1. HfTiN2O (space group I4mm): MACE-MPA-0 (machine-learned potential) volume of the conventional unit cell (10 atoms) 159.3 Å³, volume per atom 15.93 Å³
2. Mn2CdZnO4 (space group I-42m): HSE (remark: not the ground state) unit cell volume 219.3 Å³, number of formula units Z 2